monoclinic Y3Ag2Zn2 in C2/m, No. 12 by r2SCAN -> Drude plasma frequency 3.00 eV, root-mean-square Fermi velocity 3.75 ×10⁵ m/s, electrical resistivity times electron MFP 21.7 ×10⁻¹⁶ Ω m², plasma frequency along the direction where it is lowest 2.20 eV, largest intraband plasma frequency 3.65 eV, ρλ along the most favorable axis 15.3 ×10⁻¹⁶ Ω m²
AgMo6Te6 in C2/m by r2SCAN+rVV10 -> CIELAB lightness L* 72, CIELAB a* (+ red, − green) 3, CIELAB b* (+ yellow, − blue) -4, CIELAB chroma 5